When ScNiC2 in Amm2 is calculated with r2SCAN, the bulk modulus B is 182 GPa.
When ZrTiCo in Imma is calculated with r2SCAN, the bulk modulus B is 126 GPa.
We ran r2SCAN on MnFe2Ga3 in Cmmm and found that its bulk modulus B is 127 GPa.
When Hf4InSnC2 in P-6m2 is calculated with r2SCAN, the bulk modulus B is 144 GPa.
We ran r2SCAN on V3Mo5 in P4/mmm and found that its bulk modulus B is 247 GPa.
We ran r2SCAN on Ge2SnTeS3 in Cm (remark: doubtful: it relaxed to a cell whose proportions differ from the given one's by over 8%) and found that its bulk modulus B is 25 GPa.
When C6H4Br2S in P21/c is calculated with r²SCAN+rVV10, the bulk modulus B is 11 GPa.
When Fe2CoPt4Cu in P4mm is calculated with r2SCAN, the bulk modulus B is 220 GPa.
When Ba4Tl3InP4 in Cm is calculated with PET-OMat-S (machine-learned potential), the bulk modulus B is 31 GPa.
When La2IrAg in P21/m is calculated with r2SCAN, the bulk modulus B is 55 GPa.
We ran PBEsol on Sc3Ag2Cu in P-3m1 and found that its bulk modulus B is 94 GPa.
We ran PBEsol on Ti3Ni8Zn5 in Pm-3m and found that its bulk modulus B is 178 GPa.
We ran r2SCAN on Sr2Ir4SnSb3 in P-4m2 and found that its bulk modulus B is 123 GPa.
When Al7C3N3 in P63mc is calculated with r2SCAN, the bulk modulus B is 181 GPa.
We ran r2SCAN on MgHgPbSiP4 in I-4 and found that its bulk modulus B is 66 GPa.
We ran r²SCAN+U on Sc2CrSbO8 in Cmmm and found that its bulk modulus B is 200 GPa.
We ran r2SCAN on Zr2CuSi2 in C2/m and found that its bulk modulus B is 153 GPa.
When LaMg2Bi2 in P-3m1 is calculated with r²SCAN+rVV10, the bulk modulus B is 48 GPa.
We ran r2SCAN on Tb2Sn2O7 in Fd-3m and found that its bulk modulus B is 189 GPa.
We ran PET-OMat-S (machine-learned potential) on Ag2MgSiTe4 in I-4 and found that its bulk modulus B is 39 GPa.
When BiInTe2 in R-3m is calculated with r²SCAN+rVV10, the bulk modulus B is 37 GPa.
We ran MACE-MPA-0 (machine-learned potential) on ScPdP in Pnma and found that its bulk modulus B is 143 GPa.
When Ca2MgTeO6 in P21/c is calculated with r2SCAN, the bulk modulus B is 140 GPa.
When ScInSn in Cmcm is calculated with PET-MAD-S 1.6 (machine-learned potential), the bulk modulus B is 59 GPa.